Calculated properties

PBEsol+DMFT run on full-Heusler TiMn₂Al finished: electronic heat capacity coefficient γ = 45.60 mJ/(mol K²)